Calculated properties

1. ZrMoTe4 in Pmmn, no. 59: r²SCAN+rVV10 density 6.925 g/cm³, mean nearest-neighbor separation 2.776 Å, a 3.713 Å, cell length b 13.93 Å, lattice parameter c 6.469 Å, mean Te-site bond distance (CN = 3) 2.821 Å
2. ordered Mg0.25Hg0.75S0.5Se0.25Te0.25 in Cm, no. 8: r²SCAN formation enthalpy -0.49 eV atom⁻¹
3. Li2ReBr6 in R-3, no. 148: r²SCAN+rVV10 interlayer slip barrier per unit area 1.26 meV/Å^2, energy barrier for interlayer sliding at the more resistant gap if two exist 1.26 meV/Å^2
4. LaPdAu in P-62m, no. 189: r²SCAN principal component of the electric field gradient at the lanthanum site -2.29 ×10²¹ V/m², magnitude of the La quadrupole coupling constant 11.4 MHz, highest ν_NQR(La) 2.44 MHz
5. SrLaPS in R3m, no. 160, (11-20) face, SrLaPS termination above SrLaPS, from the bulk band edges: r²SCAN+rVV10 surface electron affinity 2.95 eV
6. Ho5Pt2Te2 in Cmcm, no. 63: HSE volume per atom 26.1 Å3/atom
7. Mo3Co2NiSi3 in P3m1, no. 156, uniaxial ε_[1-100] = +2%, ε_⊥ = 0: HSE electronic density of states near the Fermi level (within about 0.2 eV) 0.413 states/eV per atom, E(ε) − E(0) 4.241 meV atom⁻¹, uniaxial stress (tension positive) 4.818 GPa
8. LiGaSiSe4 in Pc, no. 7, (001) face: r²SCAN surface formation energy 0.46 J m⁻²